TaHf2N3 (P-6m2) by DFT-PBE (remark: doubtful: it includes the strain energy of another functional's geometry) -> enthalpy of formation -1.2 eV atom⁻¹
ScSn2NbO6 (R3m) by r2SCAN+rVV10 -> enthalpy of formation -2.5 eV atom⁻¹